Simulation summary

According to DFT-r2SCAN, orthorhombic Ti₆RuRh₅ (Immm) has an Im ε_inter at ħω = 0.5 eV of 126, an Im ε_inter at ħω = 0.75 eV of 49, an Im ε_inter at ħω = 1 eV of 26, an Im ε_inter at ħω = 1.25 eV of 21, an Im ε_inter at ħω = 1.5 eV of 19 and an Im ε_inter at ħω = 2 eV of 15.
At the DFT-PBEsol level, trigonal TlGaAlP₃ (P3m1) shows an average volume per atom of 22.3 Å³/atom.
According to DFT-HSE06, Al on Si's site next to Sc on Si's site in 4H-SiC (P63mc) has a binding energy Eb (EF at the VBM, > 0 is attractive) of 0.39 eV, a binding energy Eb (EF at midgap, > 0 is attractive) of -0.45 eV, a binding energy Eb (EF at the CBM, > 0 is attractive) of -0.45 eV and a binding energy Eb (neutral pair from neutral constituents, > 0 is attractive) of 0.39 eV.
At the DFT-r2SCAN level, Na3Sr3GaAs4 (P63mc) shows a rigidity modulus of 23 GPa and an elastic modulus (E) of 58 GPa.
According to DFT-r2SCAN, NbMo2Si6 (C222) has a plasma energy of 2.66 eV, a square root of the mean-square Fermi velocity of 3.89 ×10⁵ m/s, a resistivity–mean free path product (ρλ) of 28.4 ×10⁻¹⁶ Ω m², a lowest Drude plasma frequency of 2.03 eV, a largest intraband plasma frequency of 3.59 eV and a ρ0λ along the best axis of 15.2 ×10⁻¹⁶ Ω m².
At the DFT-r2SCAN level, Na2C2O4N8·3H2O (C2) shows a calculated direct band gap of 1.80 eV.
According to DFT-r2SCAN, Gd2TiO5 (Pnma) has an E_above_hull of 0.0 meV/atom, a cohesive energy (E_coh) of 7.03 eV atom⁻¹ and a mass density of 6.60 g/cc.
According to rVV10, an isolated sheet of trigonal InGaTe₂ (P-3m1) (1 monolayer) has a heat of formation of -0.22 eV atom⁻¹.
According to r2SCAN+rVV10, La6SnAs4 (Cmcm) has a calculated band gap Eg of 0.00 eV.
According to r2SCAN+U, BiFeO3 (Pm) has an unsigned on-site spin magnetic moment (Fe, w/ SOC) of 3.75 Bohr magnetons.
According to r2SCAN+rVV10 with HSE06 band edges, the point defect F_O in triclinic C₂₀H₁₄N₂O₂ (P-1) (Wyckoff position 2i (0.41, 0.47, 0.73), chemical potentials set by the decomposition products) (remark: further charges may be stable) has a defect formation energy of the 0 charge state for EF at the valence band edge of 1.89 eV.
According to r2SCAN+rVV10 shifted to the HSE06 gap, CsPb2PuBr8 (P2/m) has a RI (long-wavelength limit) of 1.83, a high-frequency dielectric constant of 3.36, a refractive index n (λ = 589 nm) of 1.87, a long-wavelength birefringence of 0.069, a birefringence at a wavelength of 589 nm of 0.076 and a νd of 32.